Within DFT (r2SCAN), tetragonal ThGeO4 (thorium germanate) (space group I4_1/a) (temp. 600 K) is found to have a median free path (heat carriers) of 28 nm, a median speed (heat carriers) of 2.7 km/s and a median lifetime (heat carriers) of 9.4 ps.
tetragonal Sc3NiRh2 (space group P4/mmm) was studied in DFT (r2SCAN), where its formation energy equals -0.86 eV per atom.
monoclinic Fe2TiO5 (ferric titanate) (space group C2/c) was studied in r2SCAN+U and HSE06, where its strongest infrared line equals 413 cm-1, its strongest infrared line's intensity equals 1426 km/mol, its total infrared intensity equals 11964 km/mol and its highest polar longitudinal frequency equals 793 cm-1.
Within DFT (r2SCAN), monoclinic Pd4Pt3Cu2 (space group C2/m) is found to have a reflectance (450 nm) of 64 %, a reflectance (550 nm) of 68 %, a reflectance (633 nm) of 70 % and a reflectance (650 nm) of 71 %.
MgV4O8 (space group C2) was studied in hybrid DFT (HSE06), where its sizes of the largest moments within atomic spheres (V) equals 1.44 μB.
monoclinic MnPdRh2S8 (space group P2/m) was studied in DFT (r2SCAN), where its states at the Fermi level equals 0.49 per eV per atom.
cubic BaSrAgAu (space group F-43m) was studied in DFT (r2SCAN), where its calculated band gap with spin-orbit coupling equals 0.00 eV.
orthorhombic C10H10BiN11 (space group Cmc2_1) was studied in r2SCAN+rVV10, where its mean electron effective mass equals 8.40 electron masses.
Y2TiGe2 (space group P4/mbm) was studied in DFT (r2SCAN), where its electrons per atom (filled shells, Y 4d) equals 2.1, its band centre from the Fermi level (filled shells, Y 4d) equals -1.99 eV, its electrons per atom (filled shells, Ti 3d) equals 2.8, its band centre from the Fermi level (filled shells, Ti 3d) equals -0.88 eV, its electrons per atom (filled shells, Ge 4s) equals 1.3 and its band centre from the Fermi level (filled shells, Ge 4s) equals -8.61 eV.
Within r2SCAN+rVV10 with HSE06 band edges, a film of cubic ScPd3 (100) on rhombohedral NaLuS2 (10-14) (remark: this method failed a lab check: a barrier's change between two metals on one substrate) is found to have an electron barrier of 0.976 eV and a hole barrier of 2.27 eV.
Within r2SCAN shifted to the HSE06 gap, trigonal CsY(SeO4)2 (space group P-3) is found to have a refractive index at 589 nm (across c) of 1.62 and a refractive index at 589 nm (along c) of 1.64.
Within DFT (r2SCAN), Ca8AgIn2 (space group C2/m) is found to have an elastic constant (C44) of 24.2 GPa, an elastic constant (C55) of 10.1 GPa, an elastic constant (C66) of 20.6 GPa, an elastic constant (C15) of -3.6 GPa, an elastic constant (C25) of 1.4 GPa and an elastic constant (C35) of -1.1 GPa.
Within DFT (r2SCAN), trigonal CaNiIO6 (space group P312) is found to have a magnetisation of 0.10 T.
orthorhombic Nb14IrPd (space group Cmmm) was studied in DFT (r2SCAN), where its electrons per atom (filled shells, Nb 4d) equals 4.2, its band centre from the Fermi level (filled shells, Nb 4d) equals -1.85 eV, its electrons per atom (filled shells, Ir 5d) equals 7.8, its band centre from the Fermi level (filled shells, Ir 5d) equals -3.55 eV, its electrons per atom (filled shells, Pd 4d) equals 9.1 and its band centre from the Fermi level (filled shells, Pd 4d) equals -4.06 eV.
monoclinic Zn2Sn2AsP3 (space group C2) (temp. 300 K) was studied in DFT (r2SCAN), where its frequency below which heat is carried (50%) equals 43 cm-1 and its frequency below which heat is carried (90%) equals 94 cm-1.
Within DFT (r2SCAN), orthorhombic NiAlSi (space group Pnma) is found to have a colour CIELAB (L*) of 62, a colour CIELAB (a*) of 4, a colour CIELAB (b*) of -16 and a colour CIELAB (C*) of 16.
Mg6ZnFeO8 (space group Cmmm) was studied in r2SCAN+U, where its electron mass (along c) equals 0.35 m_e, its electron mass (along b) equals 0.35 m_e and its electron mass (along a) equals 0.36 m_e.
rhombohedral CdInPS (space group R3m) was studied in GW (G₀W₀@r2SCAN), where its calculated least direct gap equals 1.69 eV, its quasiparticle weight at valence top equals 0.76, its quasiparticle weight at conduction bottom equals 0.79, its calculated band gap with spin-orbit coupling equals 1.66 eV and its calculated least direct gap with spin-orbit coupling equals 1.66 eV.
AgAu2Sn4 (space group C2/m) was studied in DFT (r2SCAN), where its formation energy equals -0.04 eV per atom.
Within hybrid DFT (HSE06), double perovskite MgLa2GeO6 (external pressure of 15 GPa) is found to have a lowest optical phonon at the zone centre (negative if imaginary) of 43.37 cm⁻¹.
Within DFT (r2SCAN), trigonal YSc3C2S2 (space group P3m1) is found to have a bulk modulus of 127 GPa.
orthorhombic NdNiGa (space group Pnma) was studied in DFT (r2SCAN), where its interband ε2 (0.5 eV) equals 64, its interband ε2 (0.75 eV) equals 39, its interband ε2 (1 eV) equals 32, its interband ε2 (1.25 eV) equals 22, its interband ε2 (1.5 eV) equals 20 and its interband ε2 (2 eV) equals 21.
a film of cubic Laves phase YNi2 (100) on orthorhombic K2Se3 (010) was studied in r2SCAN+rVV10 with HSE06 band edges (remark: this method failed a lab check: a barrier's change between two metals on one substrate), where its electron barrier equals 0.04 eV and its hole barrier equals 1.44 eV.
Within r2SCAN with HSE06 band edges, Be on B's site in Ba4B2ON4 (space group Cmce) (in the growth that favours it most) (remark: further charges may be stable) is found to have a formation energy with Fermi level in mid gap of 1.08 eV.